CaF2-type NiSi2
functional: HSE06 hybrid DFT
remark: without LO-TO splitting
ω_max(Γ): 334 1/cm